First-principles data

compound, space group, system, theory, result, experiment
V7AlN2, "Fm-3m, #225", -, DFT (PBEsol), formation enthalpy -0.64 eV per atom, -
ScSiTe3, "P-31m, #162", "Se substituting for Te, optimal growth conditions for forming the defect", r²SCAN+rVV10 with HSE06 band edges, formation energy at the VBM for charge state 0 0.15 eV, -
Aurivillius-phase SrBi4Ti4O15, "Cmc21, #36", -, DFT (r2SCAN), elastic shear modulus 56.0 GPa; Young's modulus (Y) 138 GPa; ν 0.24; theoretical density 7.34 g/cm3; B 86.3 GPa; universal anisotropy index (5G_V/G_R + K_V/K_R − 6) 0.90, "density 7.4456 g/cm³ (orthorhombic, four-layer bismuth layer structure, ceramic, X-ray density, X-ray diffraction)"
Y5Co2Zn, I4/mcm, -, DFT (r2SCAN), "ħω_p 1.64 eV; RMS Fermi velocity 1.80 ×10⁵ m/s; ħω_p,min 1.38 eV; largest intraband plasma frequency 1.75 eV", -
Ca6HfO8, "Fm-3m, #225", -, DFT (PBEsol), "frequency of the lowest Γ-point optical mode (negative values denote imaginary frequencies) 117.7 cm⁻¹; orientationally averaged electronic relative permittivity ε_r,∞ 3.684; long-wavelength index of refraction (isotropic average) 1.919; birefringence (n_e − n_o) 0.000", -
MnTi4S8, "C2/m, #12", -, DFT (r2SCAN), density of electronic states at ε_F 0.30 per eV per atom, -
Ta2Ru3In, "P4/mmm, #123", -, DFT (r2SCAN), ρλ product along the least favorable axis 143 ×10⁻¹⁶ Ω m²; degree of spin polarization of the current 15 %, -
Mg3Te2Se, "Cc, #9", T/K = 300, r²SCAN+rVV10, cubic force at classical thermal amplitudes (% of harmonic) 23; four-phonon scattering as a percentage of all scattering of heat-carrying phonons 15; Wigner coherence term as a percentage of total κ_L 1, -